Compound; Space group; Method; Remark; Result
ScIn2AlN4; P4mm, No. 99; MACE-MPA-0 (machine-learned potential); -; cell volume V (8 atoms) 93.58 Å³
NbRu6Al5; Immm, No. 71; MACE-MPA-0 (machine-learned potential); -; "conventional cell volume (Z = 2) 339.3 Å³; volume per atom 14.14 Å³"
CsTe; Pbam; OFR2; -; "unit cell volume 345.2 Å³; number of atoms in the cell 8"
Y2Rh5B4; Fmmm; r2SCAN; -; unit cell volume (Z = 4) 593.6 Å³
Ag2HgSiOTe3; Cm, No. 8; PBEsol; -; "cell volume (Z = 2) 438.1 Å³; volume per atom 27.38 Å³"
Li2Ge2O5; Ccc2; LDA; -; "cell volume 436.6 Å³; number of atoms in the cell 36"
SnPtTe4; P-1, No. 2; rev-vdW-DF2; -; volume of the conventional unit cell (6 atoms) 173.3 Å³
Hf2FeCoRh2Al2; P-4m2, No. 115; r2SCAN; -; unit cell volume (Z = 1) 116.0 Å³
Hf3NbCo2; P4/mmm, No. 123; SevenNet-0 (machine-learned potential); doubtful: it relaxed to a cell whose proportions differ from the given one's by over 8%; "unit cell volume 103.4 Å³; number of formula units Z 1; volume per atom 17.23 Å³"
1T-NbS2; -; r2SCAN+D4; -; "unit cell volume (Z = 1) 59.01 Å³; volume per atom 19.67 Å³"
HfIr7; Fm-3m; HSE06; -; "unit cell volume 466.2 Å³; number of formula units Z 4"
Y4CNS2; P2/m; HSE06; -; "unit-cell volume 145.1 Å³; number of formula units Z 1; volume per atom 18.14 Å³"
Ga8Se7S; P3m1, No. 156; PBE+D3(BJ); -; "unit cell volume 384.7 Å³; number of formula units Z 1"
Be2CdHgSe4; I-4, No. 82; WC; -; "unit cell volume 350.5 Å³; number of formula units Z 2; volume per atom 21.90 Å³"
HSbSe2; C2/m; PET-OMat-S+D3(BJ) (machine-learned potential); -; volume of the unit cell (16 atoms) 361.8 Å³
La2Ta4Si3GeC2; I4mm, No. 107; PET-MAD-S 1.6 (machine-learned potential); -; "cell volume 420.7 Å³; number of formula units Z 2"